Computed values

At the hybrid DFT (HSE06) level, Sr on Zr's site next to Y on Zr's site in monoclinic ZrO2 [P21/c] shows a metastable (2-/3-) defect level above the top of the valence band of 1.11 eV and a metastable (2-/3-) defect level below the bottom of the conduction band of 4.10 eV.

According to DFT (r2SCAN), the C<sub>N</sub>–Vac<sub>Ga</sub> complex in wurtzite gallium mononitride (remark: C_N–v_Ga can rearrange into a lower defect) has a metastable (-/2-) defect level above the top of the valence band of 1.35 eV and a metastable (2-/3-) defect level above the top of the valence band of 1.73 eV.

At the hybrid DFT (HSE06) level, S on O's site next to interstitial N in monoclinic HfO2 [P21/c] (remark: S_O–N_i(-3) may not be converged; S_O–N_i can rearrange into a lower defect; a level of S_O–N_i may be missing) shows a metastable (2-/3-) defect level above the top of the valence band of 3.59 eV and a metastable (2-/3-) defect level below the bottom of the conduction band of 2.10 eV.

According to hybrid DFT (HSE06), the C<sub>O</sub>–F<sub>O</sub> complex in α-quartz silicon(IV) oxide (remark: C_O–F_O(+1) has rearranged away from the named sites) has a metastable (2+/+) defect level above the top of the valence band of 0.91 eV and a metastable (2+/+) defect level below the bottom of the conduction band of 6.87 eV.

At the DFT (r2SCAN) level, the Al<sub>Si</sub>–O<sub>N</sub> complex in β-trisilicon tetranitride (remark: the host may rearrange around Al_Si–O_N(-2)) shows a metastable (-/2-) defect level above the top of the valence band of 3.61 eV.